DFT results

AgAlGeSe4 [I-4] (at 600 K) was studied in r2SCAN+rVV10, where its third-order force as a percentage of the second-order force for classical thermal displacements equals 27, its percent of heat-carrying phonon scattering due to four-phonon processes equals 27 and its percent of lattice heat conduction due to interband phonon tunneling equals 15.
SrBiO2Cl [Cmcm, #63] (T = 600 K) was studied in DFT (r2SCAN), where its third-order force as a percentage of the second-order force for classical thermal displacements equals 23, its percent of heat-carrying phonon scattering due to four-phonon processes equals 19 and its percent of lattice heat conduction due to interband phonon tunneling equals 14.
Within DFT (r2SCAN), silicon dioxide [I-42d, #122] (T = 300 K) is found to have a third-order force as a percentage of the second-order force for classical thermal displacements of 12.
Ag4SnP10 (silver tin phosphide) [R3m, #160] (T = 300 K) was studied in DFT (r2SCAN), where its third-order force as a percentage of the second-order force for classical thermal displacements equals 17, its percent of heat-carrying phonon scattering due to four-phonon processes equals 13 and its percent of lattice heat conduction due to interband phonon tunneling equals 6.
Within DFT (r2SCAN), KLaP2S6 [P2_1/c, #14] (T = 600 K) is found to have a third-order force as a percentage of the second-order force for classical thermal displacements of 24, a percent of heat-carrying phonon scattering due to four-phonon processes of 12 and a percent of lattice heat conduction due to interband phonon tunneling of 34.
Within DFT (r2SCAN), Pd2B (palladium boride) [Pnnm, #58] (T = 600 K) is found to have a third-order force as a percentage of the second-order force for classical thermal displacements of 28, a percent of heat-carrying phonon scattering due to four-phonon processes of 18 and a percent of lattice heat conduction due to interband phonon tunneling of 11.
Within DFT (r2SCAN), AgCu2SbS4 [I-42m, #121] (T = 300 K) is found to have a third-order force as a percentage of the second-order force for classical thermal displacements of 26, a percent of heat-carrying phonon scattering due to four-phonon processes of 30 and a percent of lattice heat conduction due to interband phonon tunneling of 9.
lead(II) metavanadate [C2/m, #12] (T = 300 K) was studied in r2SCAN+rVV10, where its third-order force as a percentage of the second-order force for classical thermal displacements equals 15, its percent of heat-carrying phonon scattering due to four-phonon processes equals 15 and its percent of lattice heat conduction due to interband phonon tunneling equals 18.
rock-salt HfN [Fm-3m] (at 300 K) was studied in DFT (r2SCAN), where its third-order force as a percentage of the second-order force for classical thermal displacements equals 14, its percent of heat-carrying phonon scattering due to four-phonon processes equals 40 and its percent of lattice heat conduction due to interband phonon tunneling equals 0.00.
Within DFT (r2SCAN), ZnSnO2 [C2/m] (at 300 K) is found to have a third-order force as a percentage of the second-order force for classical thermal displacements of 20, a percent of heat-carrying phonon scattering due to four-phonon processes of 24 and a percent of lattice heat conduction due to interband phonon tunneling of 16.
BaPr2CuO5 (barium praseodymium copper oxide) [P4/mbm, #127] (T = 300 K) was studied in DFT (r2SCAN), where its third-order force as a percentage of the second-order force for classical thermal displacements equals 15, its percent of heat-carrying phonon scattering due to four-phonon processes equals 9 and its percent of lattice heat conduction due to interband phonon tunneling equals 13.
Sr2MnHfSe5 (strontium manganese hafnium selenide) [Cmc2_1, #36] (T = 600 K) was studied in r2SCAN+rVV10, where its third-order force as a percentage of the second-order force for classical thermal displacements equals 28, its percent of heat-carrying phonon scattering due to four-phonon processes equals 21 and its percent of lattice heat conduction due to interband phonon tunneling equals 36.
Within DFT (r2SCAN), zinc-blende aluminium nitride (T = 600 K) is found to have a third-order force as a percentage of the second-order force for classical thermal displacements of 17, a percent of heat-carrying phonon scattering due to four-phonon processes of 6 and a percent of lattice heat conduction due to interband phonon tunneling of 1.
Within DFT (r2SCAN), CdZn2O3 (cadmium zinc oxide) [Cc, #9] (T = 300 K) is found to have a third-order force as a percentage of the second-order force for classical thermal displacements of 22, a percent of heat-carrying phonon scattering due to four-phonon processes of 11 and a percent of lattice heat conduction due to interband phonon tunneling of 2.
Within r2SCAN+rVV10, ZnInGaTeSe3 [P1, #1] (T = 300 K) is found to have a third-order force as a percentage of the second-order force for classical thermal displacements of 19, a percent of heat-carrying phonon scattering due to four-phonon processes of 9 and a percent of lattice heat conduction due to interband phonon tunneling of 1.
Within DFT (r2SCAN), K2LiAlP2 (potassium lithium aluminum phosphide) [Ibam, #72] (T = 300 K) is found to have a third-order force as a percentage of the second-order force for classical thermal displacements of 21, a percent of heat-carrying phonon scattering due to four-phonon processes of 8 and a percent of lattice heat conduction due to interband phonon tunneling of 4.
TiVO4 (titanium vanadium oxide) [Pmn2_1, #31] (T = 600 K) was studied in r2SCAN+U, where its third-order force as a percentage of the second-order force for classical thermal displacements equals 21, its percent of heat-carrying phonon scattering due to four-phonon processes equals 13 and its percent of lattice heat conduction due to interband phonon tunneling equals 15.
Ru3Sn7 [Im-3m] (at 600 K) was studied in DFT (r2SCAN), where its third-order force as a percentage of the second-order force for classical thermal displacements equals 25, its percent of heat-carrying phonon scattering due to four-phonon processes equals 7 and its percent of lattice heat conduction due to interband phonon tunneling equals 15.
Ba3GeS5 [I4/mcm, #140] (T = 300 K) was studied in r2SCAN+rVV10, where its third-order force as a percentage of the second-order force for classical thermal displacements equals 20, its percent of heat-carrying phonon scattering due to four-phonon processes equals 19 and its percent of lattice heat conduction due to interband phonon tunneling equals 28.
Within DFT (r2SCAN), Mn7Pd9 intermetallic [I4/mmm, #139] (T = 600 K) is found to have a third-order force as a percentage of the second-order force for classical thermal displacements of 25 and a percent of heat-carrying phonon scattering due to four-phonon processes of 13.
Within DFT (r2SCAN), CdZn4S5 (cadmium zinc sulfide) [P3m1, #156] (T = 300 K) is found to have a third-order force as a percentage of the second-order force for classical thermal displacements of 21, a percent of heat-carrying phonon scattering due to four-phonon processes of 20 and a percent of lattice heat conduction due to interband phonon tunneling of 2.
Within DFT (r2SCAN), Mg2ScTaO6 (magnesium scandium tantalum oxide) [R3, #146] (T = 300 K) is found to have a third-order force as a percentage of the second-order force for classical thermal displacements of 14, a percent of heat-carrying phonon scattering due to four-phonon processes of 3 and a percent of lattice heat conduction due to interband phonon tunneling of 4.
Within r2SCAN+U, Mn2VSbO6 [P2_1/c, #14] (T = 300 K) is found to have a third-order force as a percentage of the second-order force for classical thermal displacements of 15, a percent of heat-carrying phonon scattering due to four-phonon processes of 17 and a percent of lattice heat conduction due to interband phonon tunneling of 12.
Ge3Te2Se [P3m1] (at 600 K) was studied in r2SCAN+rVV10, where its third-order force as a percentage of the second-order force for classical thermal displacements equals 30, its percent of heat-carrying phonon scattering due to four-phonon processes equals 19 and its percent of lattice heat conduction due to interband phonon tunneling equals 23.
TmOI [P4/nmm] (at 600 K) was studied in r2SCAN+rVV10, where its third-order force as a percentage of the second-order force for classical thermal displacements equals 20, its percent of heat-carrying phonon scattering due to four-phonon processes equals 18 and its percent of lattice heat conduction due to interband phonon tunneling equals 5.
Within DFT (r2SCAN), La4YN5 (lanthanum yttrium nitride) [I4, #79] (T = 300 K) is found to have a third-order force as a percentage of the second-order force for classical thermal displacements of 14, a percent of heat-carrying phonon scattering due to four-phonon processes of 14 and a percent of lattice heat conduction due to interband phonon tunneling of 16.
Within DFT (r2SCAN), C15 TaCo2 [Fd-3m, #227] (T = 600 K) is found to have a third-order force as a percentage of the second-order force for classical thermal displacements of 16, a percent of heat-carrying phonon scattering due to four-phonon processes of 11 and a percent of lattice heat conduction due to interband phonon tunneling of 5.
γ-copper(II) molybdate (T = 600 K) was studied in DFT (r2SCAN), where its third-order force as a percentage of the second-order force for classical thermal displacements equals 22, its percent of heat-carrying phonon scattering due to four-phonon processes equals 27 and its percent of lattice heat conduction due to interband phonon tunneling equals 44.
Within r2SCAN+rVV10, Ba2GeP2 [P2_1/c, #14] (T = 600 K) is found to have a third-order force as a percentage of the second-order force for classical thermal displacements of 27, a percent of heat-carrying phonon scattering due to four-phonon processes of 10 and a percent of lattice heat conduction due to interband phonon tunneling of 13.
alpha-manganese(II) orthosilicate (T = 300 K) was studied in r2SCAN+U, where its third-order force as a percentage of the second-order force for classical thermal displacements equals 14, its percent of heat-carrying phonon scattering due to four-phonon processes equals 8 and its percent of lattice heat conduction due to interband phonon tunneling equals 12.
MgHgSe2 (magnesium mercury selenide) [Pmn2_1, #31] (T = 300 K) was studied in r2SCAN+rVV10, where its third-order force as a percentage of the second-order force for classical thermal displacements equals 26, its percent of heat-carrying phonon scattering due to four-phonon processes equals 35 and its percent of lattice heat conduction due to interband phonon tunneling equals 9.
Sr2MnTiO6 (strontium manganese titanium oxide) [P4/mmm, #123] (T = 300 K) was studied in r2SCAN+U, where its third-order force as a percentage of the second-order force for classical thermal displacements equals 13, its percent of heat-carrying phonon scattering due to four-phonon processes equals 13 and its percent of lattice heat conduction due to interband phonon tunneling equals 10.